{"compound": "calcium gallium telluride CaGa2Te4", "space_group": "I422", "method": "r2SCAN+rVV10 and r2SCAN", "conduction-band Fröhlich electron–phonon coupling constant": 0.559, "electron polaron binding energy [meV]": 11, "electron polaron effective mass [m₀]": 0.22, "Fröhlich α (holes)": 0.824, "polaron binding energy Ep (holes) [meV]": 17, "hole polaron effective mass [m₀]": 0.35}
{"compound": "rubidium zinc oxide Rb2Zn3O4", "space_group": "C2/c", "method": "r2SCAN", "conduction-band Fröhlich electron–phonon coupling constant": 1.68, "electron polaron binding energy [meV]": 82, "electron polaron effective mass [m₀]": 0.41, "Fröhlich α (holes)": 4.07, "polaron binding energy Ep (holes) [meV]": 203, "hole polaron effective mass [m₀]": 5.2}
{"compound": "CdP2O6 (cadmium metaphosphate)", "space_group": "C2/c", "method": "r2SCAN", "conduction-band Fröhlich electron–phonon coupling constant": 2.80, "electron polaron binding energy [meV]": 154, "electron polaron effective mass [m₀]": 0.90, "Fröhlich α (holes)": 6.64, "effective longitudinal optical phonon frequency [meV]": 53}
{"compound": "AgBiP2S6", "space_group": "P-1", "method": "r2SCAN+rVV10 and r2SCAN", "conduction-band Fröhlich electron–phonon coupling constant": 1.54, "electron polaron binding energy [meV]": 32, "electron polaron effective mass [m₀]": 0.56, "effective longitudinal optical phonon frequency [meV]": 20}
{"compound": "orthorhombic perovskite YGaO3", "method": "r2SCAN", "conduction-band Fröhlich electron–phonon coupling constant": 1.76, "electron polaron binding energy [meV]": 132, "electron polaron effective mass [m₀]": 0.66, "Fröhlich α (holes)": 4.34, "polaron binding energy Ep (holes) [meV]": 342, "effective longitudinal optical phonon frequency [meV]": 74}
{"compound": "zinc gold gallium telluride Zn2AuGaTe4", "space_group": "I-42m", "method": "r2SCAN+rVV10 and r2SCAN", "conduction-band Fröhlich electron–phonon coupling constant": 0.126, "electron polaron binding energy [meV]": 2.8, "electron polaron effective mass [m₀]": 0.070, "Fröhlich α (holes)": 0.325, "polaron binding energy Ep (holes) [meV]": 7.3, "hole polaron effective mass [m₀]": 0.51}
{"compound": "AgGaGeS4", "space_group": "I-4", "method": "r2SCAN", "conduction-band Fröhlich electron–phonon coupling constant": 0.673, "electron polaron binding energy [meV]": 23, "electron polaron effective mass [m₀]": 0.35, "Fröhlich α (holes)": 1.57, "polaron binding energy Ep (holes) [meV]": 53, "hole polaron effective mass [m₀]": 2.1}
{"compound": "LaTaN3", "space_group": "Cm", "method": "r2SCAN", "conduction-band Fröhlich electron–phonon coupling constant": 1.11, "electron polaron binding energy [meV]": 77, "electron polaron effective mass [m₀]": 1.0, "effective longitudinal optical phonon frequency [meV]": 68}
{"compound": "MgZn2Se3", "space_group": "Cc", "method": "r2SCAN", "conduction-band Fröhlich electron–phonon coupling constant": 0.502, "electron polaron binding energy [meV]": 17, "electron polaron effective mass [m₀]": 0.17, "Fröhlich α (holes)": 1.14, "polaron binding energy Ep (holes) [meV]": 39, "hole polaron effective mass [m₀]": 0.99}
{"compound": "SrCuSF", "space_group": "P4/nmm", "method": "r2SCAN", "conduction-band Fröhlich electron–phonon coupling constant": 1.49, "electron polaron binding energy [meV]": 54, "electron polaron effective mass [m₀]": 0.47, "Fröhlich α (holes)": 3.71, "polaron binding energy Ep (holes) [meV]": 143, "effective longitudinal optical phonon frequency [meV]": 36}
{"compound": "strontium silver bismuth sulfide SrAgBiS3", "space_group": "P2_1/m", "method": "r2SCAN+rVV10 and r2SCAN", "conduction-band Fröhlich electron–phonon coupling constant": 1.71, "electron polaron binding energy [meV]": 49, "electron polaron effective mass [m₀]": 0.65, "Fröhlich α (holes)": 3.52, "polaron binding energy Ep (holes) [meV]": 104}
{"compound": "Li2Ca2Si5O13", "space_group": "P-1", "method": "r2SCAN", "conduction-band Fröhlich electron–phonon coupling constant": 2.72, "electron polaron binding energy [meV]": 190, "electron polaron effective mass [m₀]": 0.92, "Fröhlich α (holes)": 16.9, "effective longitudinal optical phonon frequency [meV]": 67}
{"compound": "Sn(SO4)2·2H2O", "space_group": "P2_1/c", "method": "r2SCAN+rVV10 and r2SCAN", "conduction-band Fröhlich electron–phonon coupling constant": 3.23, "electron polaron binding energy [meV]": 225, "electron polaron effective mass [m₀]": 1.7, "Fröhlich α (holes)": 8.58, "effective longitudinal optical phonon frequency [meV]": 67}
{"compound": "NdNbO4 (neodymium orthoniobate)", "space_group": "C2/c", "method": "r2SCAN", "conduction-band Fröhlich electron–phonon coupling constant": 3.10, "electron polaron binding energy [meV]": 196, "electron polaron effective mass [m₀]": 2.5, "Fröhlich α (holes)": 4.05, "polaron binding energy Ep (holes) [meV]": 261, "effective longitudinal optical phonon frequency [meV]": 61}
{"compound": "barium lanthanum silver telluride BaLaAgTe3", "space_group": "Cmcm", "method": "r2SCAN+rVV10 and r2SCAN", "conduction-band Fröhlich electron–phonon coupling constant": 1.60, "electron polaron binding energy [meV]": 27, "electron polaron effective mass [m₀]": 0.94, "Fröhlich α (holes)": 1.33, "polaron binding energy Ep (holes) [meV]": 23, "hole polaron effective mass [m₀]": 0.58}
{"compound": "magnesium zinc telluride MgZnTe2", "space_group": "Pmn2_1", "method": "r2SCAN+rVV10 and r2SCAN", "conduction-band Fröhlich electron–phonon coupling constant": 0.424, "electron polaron binding energy [meV]": 13, "electron polaron effective mass [m₀]": 0.20, "Fröhlich α (holes)": 0.835, "polaron binding energy Ep (holes) [meV]": 25, "effective longitudinal optical phonon frequency [meV]": 30}